{"compound": "Al₀.₅Ba₀.₂₄Hf₀.₁₈La₀.₀₈O₁.₀₃₃N₀.₂₉₁ glass", "method": "r²SCAN+rVV10", "remark": "a learned potential made the glass", "electronic dielectric constant": 3.67, "static dielectric constant": 14.0}
{"compound": "amorphous Si78B22 oxynitride with 43% N", "method": "r²SCAN+rVV10", "remark": "a learned potential made the glass", "electronic dielectric constant": 2.92, "static dielectric constant": 5.60}
{"compound": "amorphous Si55Al36Zr9 oxide", "method": "r²SCAN+rVV10", "remark": "a learned potential made the glass", "electronic dielectric constant": 2.49, "static dielectric constant": 5.74}
{"compound": "amorphous Si74Y26 oxynitride with 58% N", "method": "r²SCAN+rVV10", "remark": "a learned potential made the glass", "electronic dielectric constant": 3.73, "static dielectric constant": 10.5}
{"compound": "Ge₃₄Se₄₆Te₂₀ glass", "method": "r²SCAN+rVV10", "remark": "a learned potential made the glass", "electronic dielectric constant": 8.53, "static dielectric constant": 13.8}
{"compound": "60ZnO-20SiO₂-20WO₃ glass (mol%)", "method": "r²SCAN+rVV10", "remark": "a learned potential made the glass", "electronic dielectric constant": 3.49, "static dielectric constant": 11.0}
{"compound": "amorphous Al95Zr5 oxide", "method": "r²SCAN+rVV10", "remark": "a learned potential made the glass", "electronic dielectric constant": 2.93, "static dielectric constant": 9.55}
{"compound": "amorphous In36Zn36Ge28 oxide", "method": "r²SCAN+rVV10", "remark": "a learned potential made the glass", "electronic dielectric constant": 3.93, "static dielectric constant": 13.2}
{"compound": "amorphous Hf42Ti31Al15Zr12 oxide", "method": "r²SCAN+rVV10", "remark": "a learned potential made the glass", "electronic dielectric constant": 4.54, "static dielectric constant": 20.7}
{"compound": "amorphous Si37B35Al28 oxide", "method": "r²SCAN+rVV10", "remark": "a learned potential made the glass", "electronic dielectric constant": 2.24, "static dielectric constant": 4.61}
{"compound": "20.1Ta₂O₅-39GeO₂-31.2SiO₂-9.7Nb₂O₅ glass (mol%)", "method": "r²SCAN+rVV10", "remark": "a learned potential made the glass; the cells have voids", "electronic dielectric constant": 3.21, "static dielectric constant": 9.88}
{"compound": "Al₀.₄₆Ba₀.₂Mg₀.₁₉Si₀.₁₅O₁.₀₇₃N₀.₂₀₄ glass", "method": "r²SCAN+rVV10", "remark": "a learned potential made the glass", "electronic dielectric constant": 3.06, "static dielectric constant": 9.93}